KInF4 (Cmcm)
functional: r²SCAN
unit cell volume: 416.6 Å³
number of atoms in the cell: 24